We ran PBEsol on HgSe<sub>2</sub>Te<sub>2</sub>Zn<sub>3</sub> (space group No. 25) and found that its cell volume V is 213.3 Å³ and its number of formula units Z is 1. We ran revTPSS on BiMgNa (space group No. 129) and found that its cell volume V (Z = 2) is 174.0 Å³. We ran r2SCAN on Mg3CdS4 (space group Pm-3m) and found that its cell volume V is 147.1 Å³, its number of atoms in the cell is 8 and its volume per atom is 18.39 Å³. When CeSn3 (space group Pm-3m) is calculated with r2SCAN, the cell volume V (4 atoms) is 103.4 Å³. We ran MACE-MPA-0 (machine-learned potential) on MnPd2In (space group Fm-3m) and found that its cell volume V (16 atoms) is 264.4 Å³. When alpha-gallium sesquioxide is calculated with HSE06, the cell volume V (hexagonal axes) is 288.8 Å³, the number of atoms in the cell is 30 and the volume per atom is 9.628 Å³. We ran vdW-DF3-opt2 on SeOCl2 (space group P21/m) and found that its cell volume V (Z = 2) is 190.6 Å³. When AgCr<sub>2</sub>K<sub>3</sub>O<sub>8</sub> (space group No. 164) is calculated with vdW-DF-cx, the cell volume V (14 atoms) is 222.9 Å³. When Fe2Ir2O7 (space group Fd-3m) is calculated with r2SCAN (remark: not the ground state), the cell volume V is 916.0 Å³, the number of atoms in the cell is 88 and the volume per atom is 10.41 Å³. When IrMgP (space group No. 189) is calculated with r2SCAN, the cell volume V (9 atoms) is 131.2 Å³ and the volume per atom is 14.58 Å³. We ran r2SCAN on Sr<sub>2</sub>GeO<sub>4</sub> (strontium orthogermanate) (space group No. 40) and found that its cell volume V (28 atoms) is 434.3 Å³. When AlH3 (space group Immm) is calculated with r2SCAN+D3(BJ), the cell volume V is 69.79 Å³, the number of formula units Z is 2 and the volume per atom is 8.723 Å³.